compound, symmetry, functional, reflectance (450 nm) [%], reflectance (550 nm) [%], reflectance (633 nm) [%], reflectance (650 nm) [%]
La2Pd5Zn2, "P4/mmm, #123", DFT-r2SCAN, 49, 43, 48, 50
CrNi9Si2, "P4/mmm, #123", DFT-r2SCAN, 62, 64, 68, 68
Ba2Ge2Bi, "Cmmm, #65", r2SCAN+rVV10, 44, 40, 38, 39
Y2ScInN, "P4/mmm, #123", DFT-r2SCAN, 49, 50, 56, 54
Ba12Ga3O4, "Im-3, #204", r2SCAN+rVV10, 42, 39, 39, 40
Fe2Pt3Cu2, "Cmmm, #65", DFT-r2SCAN, 60, 59, 62, 62
Ag7In2Ga2, "C2/m, #12", DFT-r2SCAN, 68, 72, 77, 78
TiPdGe, "P-62m, #189", DFT-r2SCAN, 47, 51, 49, 51
PtAg4, "C2/m, #12", DFT-r2SCAN, 54, 63, 67, 67
Ba2GeSi, Amm2, DFT-r2SCAN, 42, 38, 39, 40
LaIrAs2, "Cmcm, #63", DFT-r2SCAN, 45, 46, 46, 46
Ti6GeSi2, "P-62m, #189", DFT-r2SCAN, 46, 44, 59, 61
Pt3In2Bi, "Cmcm, #63", DFT-r2SCAN, 53, 56, 60, 61
TiZn2Si, P4/mmm, DFT-r2SCAN, 50, 50, 49, 49
Tb2MgGe2, "P4/mbm, #127", DFT-r2SCAN, 47, 48, 46, 46
HoRhIn5, P4/mmm, DFT-r2SCAN, 60, 58, 59, 59